Calculations on BaSrAsI (space group R3m) with r²SCAN+rVV10 yield a unit cell volume (hexagonal axes, 12 atoms) of 459.0 Å³.

With vdW-DF-C09, we obtain for AuSnBi (space group F-43m) a unit cell volume of 327.2 Å³, a number of formula units Z of 4 and a volume per atom of 27.27 Å³.

With r2SCAN meta-GGA, we obtain for BaNiSi (space group P213) a unit cell volume (12 atoms) of 270.5 Å³.

With r2SCAN meta-GGA, we obtain for La2CuPd5Al (space group Cm) a unit cell volume (Z = 2) of 338.6 Å³.

With r2SCAN meta-GGA, we obtain for fluorite CdF2 (space group Fm-3m) a unit cell volume (12 atoms) of 157.8 Å³.

Calculations on LiCo3C (space group Pm-3m) with DFT (PBEsol) yield a unit cell volume (Z = 1) of 49.70 Å³.

With HSE06 hybrid DFT, we obtain for Al4GeSiAs4 (space group R3m) a unit cell volume (hexagonal axes) of 1360 Å³ and a number of formula units Z of 6.

Calculations on Sr2CrNbO6 (space group C2/m) with r²SCAN+U yield a unit cell volume of 245.2 Å³, a number of formula units Z of 2 and a volume per atom of 12.26 Å³.